{"formula": "Mo3Rh5", "sg": "Amm2", "xc": "DFT-r2SCAN", "bulk modulus [GPa]": 291}
{"formula": "InBi9Sb2", "sg": "P-3m1", "xc": "r2SCAN+rVV10", "⟨ε2^inter⟩ (λ = 800–2500 nm)": 72.3, "mean absorption cross section per unit volume of a small sphere in water at wavelengths from 700 to 1350 nm [μm² per μm³]": 0.4, "mean absorption cross section per unit volume of a small sphere in water at wavelengths from 400 to 700 nm [μm² per μm³]": 2.4}